First-principles data

C10H12ClCuNO4 (No. 2) by r²SCAN+rVV10 => absolute value of the nuclear quadrupole coupling constant of copper 86.4 MHz, position of the highest-frequency peak in the copper NQR spectrum 43.2 MHz, Vzz(Cl) 36.2 ×10²¹ V/m², Cl-site field-gradient asymmetry parameter 0.03, absolute value of the nuclear quadrupole coupling constant of chlorine 71.4 MHz, position of the highest-frequency peak in the chlorine NQR spectrum 35.7 MHz
SrSb2F10 (Cc) by r²SCAN+rVV10 => conduction-band effective mass 1.80 m₀
VP4 (C2/c) by time-dependent r²SCAN => main peak position of the TDDFT energy-loss function 20.6 eV
Fd-3m Ge(111) on Fm-3m CeO2(111) by r²SCAN+rVV10 with HSE06 band edges => valence-band edge of Ge above that of CeO2 2.22 eV, conduction-band edge of Ge above that of CeO2 -0.586 eV
modified-fluorite RuO2 by r2SCAN => largest local spin moment inside an integration sphere 0.57 μ_B, average spin splitting within 1 eV below the valence band maximum 0.067 eV, average spin splitting within 1 eV above the conduction band minimum 0.080 eV, largest transport spin polarization 7 %, energy of the lowest competing magnetic order relative to the lowest altermagnetic order 1.8 meV per magnetic atom
Ag2Sn2Te3 (No. 166) by r²SCAN+rVV10 (remark: without LO-TO splitting) => top zone-centre optical mode 143 cm-1
CoPdSe4 (No. 14) by r2SCAN => (ρλ)_max (worst transport axis) 29.2 ×10⁻¹⁶ Ω m², transport spin polarisation 47 %
LaZr3N4 (No. 65) by MACE-MPA-0 (machine-learned potential) => wavenumber of the lowest-lying optical phonon at the Brillouin zone centre (negative if imaginary) 96.40 cm-1
Ca2Cr3O8 (No. 2), for T = 600 K by r²SCAN+U => lattice component of thermal conductivity (κl) 4.9 W/mK, isotopically pure lattice thermal conductivity 4.9 W/mK, lattice thermal conductivity of a polycrystal with 100 nm grains 3.8 W/mK, phonon thermal diffusivity 1.5 mm²/s, volumetric heat capacity at constant volume 3.26 MJ/(m³ K), heat-capacity-weighted relative anharmonic linewidth (% of phonon frequency) 3.6
RbMo2O2F9 (No. 13) by r²SCAN+rVV10 shifted to the HSE06 gap => n(589 nm) at 7° from the a axis 1.68, index of refraction for b-polarized light (589 nm) 1.70, index of refraction at 589 nm almost perpendicular to the ab-plane 1.80
ordered Mo2Si0.5Ge0.5 (No. 26) by r2SCAN => wavenumber of the lowest-lying optical phonon at the Brillouin zone centre (negative if imaginary) 71.12 cm-1
NiCo2Ge2(11-20) (No. 187), d_slab = 5.8 Å by PBEsol (remark: not the ground state) => specific surface energy 1.6 J m⁻²
Ba2SrAs2 (No. 14) by r²SCAN+rVV10 (remark: without LO-TO splitting) => top zone-centre optical mode 190 cm-1
La2CoGa6(111) (No. 225), terminated by 3 Ga over La by r2SCAN => tensile surface stress τ averaged over in-plane directions 0.5 N/m
Sc6IrO12 (No. 148) by r2SCAN => 11 component of the elastic stiffness tensor in Voigt notation 266 GPa, 12 component of the elastic stiffness tensor in Voigt notation 141 GPa, 13 component of the elastic stiffness tensor in Voigt notation 120 GPa, 33 component of the elastic stiffness tensor in Voigt notation 307 GPa, 44 component of the elastic stiffness tensor in Voigt notation 95.8 GPa, 14 component of the elastic stiffness tensor in Voigt notation -20.1 GPa
FrRb2PtO4 (No. 71) by r2SCAN => valence-band separation Ev1 − Ev2 within the VBM spin channel 0.03 eV
In6NbSbTe4 (No. 12) by PBEsol => mean atomic volume 28 Å³ per atom
Mn2IF3 (No. 5) by r²SCAN+U => theoretical Eg^dir 4.24 eV, bandgap calculated with spin–orbit coupling (SOC) 4.03 eV
ordered Zr0.5Ti0.5NiSi (No. 160) by LDA => mean atomic volume 15 Å³ per atom
Rb2Zn(N3)4 (Pca21) by r2SCAN => 11 component of the elastic stiffness tensor in Voigt notation 26.9 GPa, 12 component of the elastic stiffness tensor in Voigt notation 12.0 GPa, 13 component of the elastic stiffness tensor in Voigt notation 9.3 GPa, 22 component of the elastic stiffness tensor in Voigt notation 30.8 GPa, 23 component of the elastic stiffness tensor in Voigt notation 15.8 GPa, 33 component of the elastic stiffness tensor in Voigt notation 18.3 GPa
V4O7F5 (No. 1) by r²SCAN+U and HSE06 => highest longitudinal-optic (LO) polar mode frequency 1057 cm-1
PdAg2Al6 (Immm) by r2SCAN => imaginary part of the interband dielectric function at 0.5 eV 35, imaginary part of the interband dielectric function at 0.75 eV 15, imaginary part of the interband dielectric function at 1 eV 5.8, imaginary part of the interband dielectric function at 1.25 eV 3.3, imaginary part of the interband dielectric function at 1.5 eV 2.2, imaginary part of the interband dielectric function at 2 eV 3.7
ScCrV2O6 (No. 1) by r²SCAN+U => B/G 2.31, P-wave velocity VP 8.45 km/s, transverse acoustic velocity 4.42 km/s, average acoustic velocity 4.95 km/s, Debye temperature θD 674 K, lower limit of lattice thermal conductivity 2.0 W/mK
Ba3Er2O5Cl2 (No. 139) by r2SCAN => bulk modulus K 74 GPa
BaYCuCoO5 (No. 99) by r²SCAN+U => Vzz(Ba) 6.51 ×10²¹ V/m², Ba-site field-gradient asymmetry parameter 0.00, absolute value of the nuclear quadrupole coupling constant of barium 37.2 MHz, position of the highest-frequency peak in the barium NQR spectrum 18.6 MHz, Vzz(Y) -1.52 ×10²¹ V/m², Y-site field-gradient asymmetry parameter 0.00
MnPt2Se6 (C2/m), spins alternating (010) planes by HSE06 => maximum local spin moment 3.712 μ_B
perovskite KZnF3 (No. 221), biaxially strained by +1.5% in the (001) plane by GW (G₀W₀@r²SCAN) => theoretical min. direct gap 9.440 eV
AlTiO3 (P1) by r²SCAN+U => modulus of rigidity 111 GPa, Young's modulus E 286 GPa, Poisson's coefficient ν 0.29, volumetric mass density 4.23 g/cm^3, bulk modulus under hydrostatic loading 226 GPa, universal anisotropy index A^U 0.36
LaGaTeO6 (No. 163) by r2SCAN => modulus of rigidity 59.7 GPa, Young's modulus E 158 GPa, Poisson's coefficient ν 0.32, volumetric mass density 5.96 g/cm^3, bulk modulus under hydrostatic loading 143 GPa, universal anisotropy index A^U 0.97
Y3Rh7P2 (No. 65) by r2SCAN => DOS(EF) 0.53 per eV per atom
B2AsP (No. 115) by HSE06 => ε_inf 8.67, index of refraction 2.94, birefringence δ 0.007, sub-bandgap reflectance 0.243, electronic polarizability 8.68 Å³ per formula unit
Al7P6Sb (No. 160) by SevenNet-l3i5 (machine-learned potential) => shear modulus (VRH average) 36.04 GPa, Young's modulus (Voigt–Reuss–Hill average) 93.07 GPa, second-order elastic constant C11 130.5 GPa, second-order elastic constant C12 49.93 GPa, second-order elastic constant C13 42.49 GPa, second-order elastic constant C33 137.9 GPa